DFT results

* TlKS (space group P21/m): mBEEF CBM effective mass 0.48 mₑ
* MoO3 (space group P63): DFT (r2SCAN) CBM effective mass 1.20 mₑ
* Ga2K2As3 (space group P21/c), under uniaxial strain of +2.25% in the [100] direction, other dimensions fixed: hybrid DFT (HSE06) CBM effective mass 0.18 mₑ
* ZnS (space group P63mc), external pressure of 10 GPa: DFT (r2SCAN) CBM effective mass 0.21 mₑ [experiment: ZnS (phase not stated) at ambient pressure: electron mass 0.27 m_e]
* ScMgAg2F7 (space group Imm2): DFT (r2SCAN) CBM effective mass 0.62 mₑ
* K4NaAt5 (space group R-3m): mBEEF CBM effective mass 0.30 mₑ
* AuSH (space group Aem2): r2SCAN+rVV10 CBM effective mass 0.51 mₑ
* WP2O7 (space group Pa-3): r2SCAN+U CBM effective mass 3.30 mₑ